First-principles data

PbGaTeO6 (P-31c) / DFT (r2SCAN) / volume of the unit cell: 229.5 Å³ / number of formula units Z: 2
zinc telluride (ZnTe) / DFT (LDA) / volume of the conventional unit cell (8 atoms): 216.4 Å³
Ca₂MnO₃Br (P4/nmm) / HSE06+D3(BJ) (remark: not the ground state) / unit cell volume (14 atoms): 207.1 Å³
MgZn3O4 (Pc) / rigid-ion Morse (force field) / unit-cell volume: 187.8 Å³ / number of atoms in the cell: 16